Computed values

* lead fluorapatite (Pb5(PO4)3F): DFT-r2SCAN main component V_zz of the EFG tensor at P -0.95 ×10²¹ V/m², phosphorus electric field gradient (EFG) asymmetry parameter 0.82, main component V_zz of the EFG tensor at F -3.24 ×10²¹ V/m², fluorine electric field gradient (EFG) asymmetry parameter 0.00
* MgHfN2 (#62): DFT-r2SCAN main component V_zz of the EFG tensor at Mg 0.70 ×10²¹ V/m², magnesium electric field gradient (EFG) asymmetry parameter 0.71, magnitude of the Mg quadrupole coupling constant 3.38 MHz, maximum magnesium nuclear quadrupole resonance (NQR) frequency 0.938 MHz, main component V_zz of the EFG tensor at Hf 6.97 ×10²¹ V/m², hafnium electric field gradient (EFG) asymmetry parameter 1
* HfNb2Ga2 (#127): DFT-r2SCAN main component V_zz of the EFG tensor at Hf 2.48 ×10²¹ V/m², hafnium electric field gradient (EFG) asymmetry parameter 0.00, magnitude of the Hf quadrupole coupling constant 202 MHz, maximum hafnium nuclear quadrupole resonance (NQR) frequency 43.3 MHz, main component V_zz of the EFG tensor at Nb -3.26 ×10²¹ V/m², niobium electric field gradient (EFG) asymmetry parameter 0.20
* BaInSn2 (Pnma): DFT-r2SCAN main component V_zz of the EFG tensor at Ba -2.41 ×10²¹ V/m², barium electric field gradient (EFG) asymmetry parameter 0.16, magnitude of the Ba quadrupole coupling constant 13.7 MHz, maximum barium nuclear quadrupole resonance (NQR) frequency 6.89 MHz, main component V_zz of the EFG tensor at In 4.25 ×10²¹ V/m², indium electric field gradient (EFG) asymmetry parameter 0.88